DFT results

LaY2Cu3O6 (C2/m, #12) | hybrid DFT (HSE06) (remark: doubtful: it includes the strain energy of another functional's geometry) | energy of mixing ΔE_mix (reference states: LaCuO2 and YCuO2, both in space group R-3m) 9.669 meV atom⁻¹
BaSiO3 (C2/c) | DFT (r2SCAN) | wavenumber ν̃ of the most intense IR line 1024 cm^-1 | highest infrared intensity among the vibrational modes 885 km/mol | summed IR intensity ΣI_IR 3085 km/mol | highest longitudinal-optic (LO) polar mode frequency 1118 cm^-1
ReSi2O3(PO4)3 (P-1) | DFT (r2SCAN) | mean atomic volume 13.4 Å³/atom
Ca2Rh5AlSi2 (P4/mbm, #127) | DFT (r2SCAN) | ρλ product along the least favorable axis 38.9 ×10⁻¹⁶ Ω m²